Simulation summary

Ca1 O5 Te2 (P21/c) by r2SCAN -> volume of the conventional unit cell 546.9 Å³, number of formula units Z 4
S2 Se1 Zn3 (R3) by PBEsol -> cell volume (hexagonal axes) 727.4 Å³, number of formula units Z 6
Ag2 Hg1 Si1 Te4 (I-42m) by LDA -> unit cell volume 470.8 Å³, number of formula units Z 2
Ta5 Zr1 (Cmmm) by HSE12s -> unit-cell volume 226.5 Å³, number of atoms in the cell 12
HfNiCuIn (F-43m) by LDA -> volume of the unit cell 235.7 Å³, number of formula units Z 4
Lu3HgN (Pm-3m) by PBE -> volume of the conventional unit cell (Z = 1) 102.0 Å³
tetradymite-type Bi2SeTe2 (R-3m) by rVV10 -> unit cell volume (hexagonal axes, 15 atoms) 510.2 Å³
hexagonal CuSe by revPBE -> cell volume 258.8 Å³, number of formula units Z 6
C2 Mo7 (P-3m1) by r2SCAN -> cell volume 123.0 Å³, number of atoms in the cell 9
As4 Co1 Mn1 (P2/m) by SevenNet-0 (machine-learned potential) -> volume of the conventional unit cell 94.19 Å³, number of formula units Z 1
linzhiite (FeSi2) by MACE-MPA-0 (machine-learned potential) -> unit cell volume (3 atoms) 37.94 Å³, volume per atom 12.65 Å³
BaAgAl2Sn (P4/nmm) by r²SCAN+rVV10 -> volume of the conventional unit cell 249.9 Å³, number of formula units Z 2
Ag1 Ca1 Ni4 (F-43m) by r2SCAN -> unit cell volume 333.4 Å³, number of formula units Z 4
B2 Ga1 N2 P1 (I-4m2) by MACE-MPA-0 (machine-learned potential) -> unit cell volume 115.0 Å³, number of formula units Z 2
Be4 S2 Se3 Zn1 (Imm2) by PBEsol -> unit cell volume 334.9 Å³, number of formula units Z 2
PdCd2Ga (Fmmm) by HSE06 -> conventional cell volume (Z = 8) 584.6 Å³
F1 Mg8 Sb15 Sn8 (C2) by HSEsol -> volume of the conventional unit cell (64 atoms) 2068 Å³
Co1 Cu1 Fe3 Pd1 (Amm2) by PET-OMat-S (machine-learned potential) -> unit cell volume 147.7 Å³, number of formula units Z 2
Ti3MoSi8 (C222) by r2SCAN -> unit cell volume 330.5 Å³, number of formula units Z 2
In1 S1 (Pnnm) by optB88-vdW -> volume of the conventional unit cell (Z = 4) 196.9 Å³
Be4Si2O7(OH)2 (Cmc21) by LDA -> volume of the unit cell 577.3 Å³, number of formula units Z 4, volume per atom 8.490 Å³
Bi2In2S3O3 (P1) by PBEsol -> unit-cell volume 202.2 Å³, number of atoms in the cell 10
Ge2 S2 Se1 Sn2 Te1 (Pm) by r²SCAN+rVV10 -> cell volume V 203.8 Å³, number of formula units Z 1, volume per atom 25.48 Å³
Mg3 Mn1 Te4 (P-4m2) by r2SCAN -> cell volume V (8 atoms) 265.7 Å³